Ca₂NiTeO₆ in P2₁/c, for T = 300 K
functional: r²SCAN+U
size of cubic forces relative to harmonic forces in per cent for classical thermal motion: 14
4ph percentage of the scattering rate of heat-carrying modes: 8
percentage contribution of tunneling to thermal conductivity: 8

PdAsTe in P2₁3
functional: the Boltzmann equation for a metal (r²SCAN, scaled by Ziman's formula, with PBEsol's spin-orbit correction)
ρ_ph(77 K) from Ziman's formula (r2SCAN, with any SOC correction): 5.42 μΩ cm